Calculated properties

We ran r2SCAN+rVV10 on RhS3V (P2_1/c) and found that its largest atomic moment is 1.53 μB, its magnetisation is 0.00 T and its lead of parallel spins over the best other order is -36 meV per magnetic atom.